## potassium scandium osmium oxide K3ScOs2O9 [#164]
r2SCAN results
minimum Os–O interatomic distance: 1.87 Å
minimum Sc–O interatomic distance: 2.09 Å
minimum K–O interatomic distance: 2.76 Å